Simulation summary

| crystal | space group | functional | remark | B/G | P-wave velocity VP [km/s] | speed of sound (transverse waves) [km/s] | average elastic wave velocity vm [km/s] | Debye temperature TD [K] | amorphous limit of the lattice thermal conductivity [W/m·K] |
|---|---|---|---|---|---|---|---|---|---|
| AcFrS2 | #166 | r²SCAN+rVV10 | - | 1.90 | 3.30 | 1.84 | 2.04 | 185 | 0.36 |
| SbO(SO4) | P-1 | DFT-r2SCAN | - | 1.71 | 4.70 | 2.70 | 3.00 | 372 | 0.98 |
| Al5Ni2Hf | #139 | DFT-r2SCAN | metallic, and in good metals electrons carry most of the heat | 1.42 | 6.46 | 3.89 | 4.30 | 528 | 1.3 |
| PtRbO2 | #63 | DFT-r2SCAN | - | 2.38 | 2.95 | 1.53 | 1.71 | 182 | 0.43 |